With r2SCAN meta-GGA, we obtain for ScAuIn [F-43m] a magnetic moment per formula unit of 0.00 μB. With r2SCAN meta-GGA, we obtain for Ba2CuNiN2 [Pmmm] a magnetic moment per formula unit of 0.00 μB. Calculations on TaVMn2 [Pmma] with r2SCAN meta-GGA yield a magnetic moment per formula unit of 0.5 μB. With r2SCAN meta-GGA, we obtain for Hf6N5 [C2/m] a magnetic moment per formula unit of 0.00 μB. Calculations on PaIr3Be [Pm-3m] with r2SCAN meta-GGA yield a magnetic moment per formula unit of 0.00 μB. With r2SCAN meta-GGA, we obtain for CuGe2As3 [Cc] a magnetic moment per formula unit of 0.00 μB. With r2SCAN meta-GGA, we obtain for PbTaF7 [C2/c] a magnetic moment per formula unit of 0.00 μB. With r2SCAN meta-GGA, we obtain for Zr12Tl3Sn [Im-3m] a magnetic moment per formula unit of 0.00 μB.